Simulation summary

With r²SCAN+U, we obtain for Fe2P5O15 (Pc) a ratio of bulk to shear moduli (K/G) of 1.95, a vl of 6.34 km s⁻¹, a shear-wave speed cs of 3.50 km s⁻¹, a Debye velocity of 3.90 km s⁻¹, a Debye temperature of 503 K and a glass limit of κ_lat of 1.4 W/(m·K).
Calculations on Sr₃InO (C2/c, #15) with r²SCAN+rVV10 (remark: metallic, and in good metals electrons carry most of the heat) yield a ratio of bulk to shear moduli (K/G) of 2.34, a vl of 3.31 km s⁻¹, a shear-wave speed cs of 1.73 km s⁻¹, a Debye velocity of 1.93 km s⁻¹, a Debye temperature of 182 K and a glass limit of κ_lat of 0.37 W/(m·K).
Calculations on Mn2InCr3Se8 (R-3m) with DFT (r2SCAN) yield a ratio of bulk to shear moduli (K/G) of 2.53, a vl of 4.49 km s⁻¹, a shear-wave speed cs of 2.29 km s⁻¹, a Debye velocity of 2.56 km s⁻¹, a Debye temperature of 270 K and a glass limit of κ_lat of 0.63 W/(m·K).
With DFT (r2SCAN), we obtain for Sr₄SnBi (P4/mmm, #123) (remark: metallic, and in good metals electrons carry most of the heat) a ratio of bulk to shear moduli (K/G) of 1.68, a vl of 3.30 km s⁻¹, a shear-wave speed cs of 1.90 km s⁻¹, a Debye velocity of 2.11 km s⁻¹, a Debye temperature of 180 K and a glass limit of κ_lat of 0.33 W/(m·K).
Calculations on Nb₅Rh₄Pd (P4/mmm, #123) with DFT (r2SCAN) (remark: metallic, and in good metals electrons carry most of the heat) yield a ratio of bulk to shear moduli (K/G) of 2.85, a vl of 5.69 km s⁻¹, a shear-wave speed cs of 2.78 km s⁻¹, a Debye velocity of 3.12 km s⁻¹, a Debye temperature of 371 K and a glass limit of κ_lat of 1.0 W/(m·K).
Calculations on Mg₄Ga₅Al₂ (P2/m, #10) with DFT (r2SCAN) (remark: metallic, and in good metals electrons carry most of the heat) yield a ratio of bulk to shear moduli (K/G) of 2.82, a vl of 4.60 km s⁻¹, a shear-wave speed cs of 2.26 km s⁻¹, a Debye velocity of 2.53 km s⁻¹, a Debye temperature of 286 K and a glass limit of κ_lat of 0.73 W/(m·K).
Calculations on CaZn₃Al₂ (Cmcm, #63) with DFT (r2SCAN) (remark: metallic, and in good metals electrons carry most of the heat) yield a ratio of bulk to shear moduli (K/G) of 2.11, a vl of 4.95 km s⁻¹, a shear-wave speed cs of 2.66 km s⁻¹, a Debye velocity of 2.97 km s⁻¹, a Debye temperature of 335 K and a glass limit of κ_lat of 0.82 W/(m·K).
Calculations on CdMoO₂(PO₄) (P2₁/c, #14) with r²SCAN+U yield a ratio of bulk to shear moduli (K/G) of 2.44, a vl of 6.10 km s⁻¹, a shear-wave speed cs of 3.14 km s⁻¹, a Debye velocity of 3.52 km s⁻¹, a Debye temperature of 447 K and a glass limit of κ_lat of 1.3 W/(m·K).